BaSnF4 (space group P4/nmm)
functional: PET-MAD-S 1.6+D3(BJ) (machine-learned potential)
unit-cell volume: 201.5 Å³
number of atoms in the cell: 12

NaZnIrH6 (space group F-43m, no. 216)
functional: SCAN
unit-cell volume: 296.0 Å³
number of formula units Z: 4
volume per atom: 8.222 Å³